First-principles data

Within r2SCAN+U, Ba3Mn2RuO9 in R3m is found to have a volume of the unit cell (hexagonal axes) of 602.6 Å³ and a number of atoms in the cell of 45.
Within HSE06, VPt8 in I4/mmm is found to have a cell volume V of 266.4 Å³, a number of atoms in the cell of 18 and a volume per atom of 14.80 Å³.
Within r²SCAN, Ge₂Li₄N₆Sr₃ in C2/m is found to have a cell volume (Z = 2) of 387.0 Å³.
Within r²SCAN, CrPSe₃ in C2/m is found to have a unit cell volume (20 atoms) of 480.6 Å³ and a volume per atom of 24.03 Å³.
Cl₆TaTl₂ in C2/m was studied in r2SCAN+rVV10, where its conventional cell volume equals 471.1 Å³ and its number of atoms in the cell equals 18.
Within r²SCAN, BaCu₄P₂ in Cmmm is found to have a conventional cell volume (Z = 2) of 242.5 Å³.
AuTaWTe5 in C2/m was studied in r2SCAN+rVV10, where its conventional cell volume equals 845.8 Å³ and its number of formula units Z equals 4.
Within r2SCAN+D3(BJ), HfPt2S2Se4 in Cm is found to have a unit cell volume (Z = 2) of 392.9 Å³.